Computed values

Task: estimate the r2SCAN meta-GGA result for TiNbSi2Sb2 [P4mm].
Answer: electric field gradient (EFG) V_zz at titanium nuclei -2.13 ×10²¹ V/m², η_Q(Ti) 0.00, modulus of the titanium nuclear quadrupole coupling e²Qq/h 12.7 MHz, highest nuclear quadrupole resonance frequency of titanium 2.73 MHz, electric field gradient (EFG) V_zz at niobium nuclei -4.90 ×10²¹ V/m² and η_Q(Nb) 0.00

Q: What does r2SCAN meta-GGA give for Pt₅Rh₂Fe₅ [C2/m, No. 12]?
A: The magnetic moment per atom is 1.57 μB per atom.

Task: estimate the r2SCAN+rVV10 result for ZnKAs [P6̄m2, No. 187] (for T = 300 K).
Answer: median heat-carrier speed in the least thermally conductive direction 1.6 km s⁻¹ and median lifetime of the phonons responsible for heat conduction along the hardest heat-flow direction 9.5 ps

Task: estimate the HSE06 hybrid DFT result for OsCoCaO₆ [P312, No. 149].
Answer: largest sphere-integrated Os moment magnitude 0.42 μB

Task: estimate the HSE06+BSE result for RbSbO2 [C2/c].
Answer: electron–hole binding energy of the lowest direct excitonic state 0.768 eV

Task: estimate the r2SCAN meta-GGA result for NiCu4 [R-3m].
Answer: worst-axis ρ_0λ 9.51 ×10⁻¹⁶ Ω m² and spin polarization P of the electric current 18 %

Q: What does r2SCAN+U+rVV10 give for MnTl₂CsCl₅ [I4/mcm, No. 140]?
A: The hull distance is 27 meV per atom, the ρ is 4.84 g cm⁻³ and the formation enthalpy with spin-orbit coupling is -1.548 eV atom⁻¹.

Q: What does r2SCAN+rVV10 with HSE06 band edges give for a silver vacancy in AlInAg₂Te₄ [I4̄, No. 82] (on the 2c site with fractional coordinates (0, 0.5, 0.25))?
A: The acceptor ionization energy (0/-1) is 0.05 eV and the (0/-1) acceptor level below the conduction band is 1.48 eV.

Task: estimate the r2SCAN+rVV10 shifted to the HSE06 gap result for Hg₂PbCs₂Te₄ [C2/m, No. 12].
Answer: calculated onset energy in excess of the band gap E_g 0.39 eV, energy at which direct absorption first reaches 10 per micrometre 2.29 eV, direct absorption coefficient at 589 nm 6.5 per μm and ideal solar cell efficiency for a 0.5 μm thick absorber with direct absorption only 21.3 %

Q: What does r2SCAN+rVV10 give for the 121Sb Mössbauer spectrum of AlSr₃Na₃Sb₄ [P6₃mc, No. 186]?
A: The ⟨δ⟩ relative to InSb is 1.30 mm/s.

Task: estimate the r2SCAN+DMFT at 600 K with a fixed double counting result for Hf2VRu3 [P-3m1] (double counting: fixed, bands: r2scan, kelvin: 600).
Answer: spectral weight on magnetic ions normalised to the total at the poorer edge of the DMFT energy gap, assigned 0 if there is no gap or a broad band sets it 0.00 %

Q: What does WC give for Zn₂SrO₃ [Immm, No. 71]?
A: The calculated E_g^dir is 1.857 eV.